Computed values

With r²SCAN, we obtain for neodymium orthoantimonate (NdSbO4) (No. 14) an elastic stiffness constant C11 of 215 GPa, an elastic stiffness constant C12 of 99.4 GPa, an elastic stiffness constant C13 of 89.6 GPa, an elastic stiffness constant C22 of 303 GPa, an elastic stiffness constant C23 of 124 GPa and an elastic stiffness constant C33 of 297 GPa.